Q: What does r²SCAN+rVV10 give for Sb2B3N3TeI in R32?
A: The total spin moment is 0.00 μB per formula unit.

Q: What does r²SCAN give for MnAu in Pmn21?
A: The total magnetic moment is 0.00 μB/formula unit.

Task: estimate the r²SCAN+rVV10 result for Au3Ni2LaSb4 in Pm.
Answer: magnetic moment 0.00 μB/formula unit

Q: What does r²SCANh give for CePO4 (cerous phosphate) in P21/c?
A: The total spin moment is 1.00 μB per formula unit.

Q: What does r²SCAN give for Dy4Zr3SnO14 in R-3m (remark: 4f moments left out)?
A: The total magnetic moment is 0.00 μB/formula unit.

Q: What does r²SCAN+rVV10 give for CrRbSe in P4/nmm?
A: The magnetic moment is 0.00 μB/formula unit.

Q: What does r²SCAN+U give for FeSO4 (iron(II) sulphate) in Pnma?
A: The net magnetic moment per formula unit is 0.00 μB.

Task: estimate the r²SCAN+D4 result for Ge8Te7Se in R3m.
Answer: magnetic moment per formula unit 0.00 μB